AcScO3 in R-3c by r²SCAN → unit cell volume (hexagonal axes) 415.8 Å³, number of formula units Z 6
Lu12Zr10GeSiO42 in P1 by r²SCAN → unit-cell volume (66 atoms) 934.6 Å³
Ba2SnPbO6 in P4/mmm by GGA-PBE → volume of the conventional unit cell (Z = 1) 156.4 Å³
Cu2AlGaS2Se2 in C2 by r²SCAN → unit cell volume 320.4 Å³, number of formula units Z 2
La2Cu4As2P in C2221 by GGA-PBEsol → volume of the conventional unit cell 656.8 Å³, number of formula units Z 4, volume per atom 18.25 Å³
Nb4WSi3 in I4/mcm by r²SCAN → conventional cell volume 502.4 Å³, number of formula units Z 4
HfZrSi2 in Pmc21 by PET-OMat-S (machine-learned potential) → volume of the unit cell 139.5 Å³, number of formula units Z 2
Co3Ni2Pt4 in C2/m by r²SCAN → unit-cell volume (18 atoms) 235.4 Å³, volume per atom 13.08 Å³
SrGa12O19 in P63mc by r²SCAN → unit-cell volume 664.3 Å³, number of atoms in the cell 64, volume per atom 10.38 Å³
Ga3Al2As5 in R3m by MACE-MPA-0+D3(BJ) (machine-learned potential) → conventional cell volume (hexagonal axes) 684.4 Å³, number of atoms in the cell 30
Li6Bi2O7 in P21/c by r²SCAN → unit cell volume 347.7 Å³, number of atoms in the cell 30
Zr3ZnGa3 in C2/m by r²SCAN → unit cell volume (Z = 4) 513.2 Å³
SrSn2Se3 in Immm by PET-OMAD-S (machine-learned potential) → cell volume 333.2 Å³, number of atoms in the cell 12
ZnFe5O9 in P21/c by r2SCAN+U → unit cell volume (60 atoms) 607.2 Å³, volume per atom 10.12 Å³
In4Te2SeS in P3m1 by SevenNet-l3i5+D3(BJ) (machine-learned potential) → unit cell volume 255.6 Å³, number of formula units Z 1
Na2TiFCl4 in P4/mmm by HSE06 → unit-cell volume (Z = 1) 188.8 Å³, volume per atom 23.60 Å³